Calculations on InSe (0001) [P63/mmc] covered by C49 ZrSi2 (010) with r2SCAN+rVV10 yield a shortest distance across of 2.71 Å and an interface dipole of -0.24 eV.